DFT results

According to r2SCAN, BaAg4Al in P-6m2 has a n(Ba 5p) per atom summed over filled states of 6.0, a band center ε_5p − EF of occupied Ba states of -14.06 eV, a n(Ag 4d) per atom summed over filled states of 9.8, a band center ε_4d − EF of occupied Ag states of -5.05 eV, a n(Al 3p) per atom summed over filled states of 2.8 and a band center ε_3p − EF of occupied Al states of -2.53 eV.
According to r2SCAN+rVV10, CsCrSe3 in P-1 has a n(Cs 5p) per atom summed over filled states of 6.0, a centroid of the occupied Cs 5p PDOS (E_VBM = 0) of -8.25 eV, a n(Cr 3d) per atom summed over filled states of 4.8, a centroid of the occupied Cr 3d PDOS (E_VBM = 0) of -2.28 eV, a n(Se 4p) per atom summed over filled states of 4.5 and a centroid of the occupied Se 4p PDOS (E_VBM = 0) of -2.39 eV.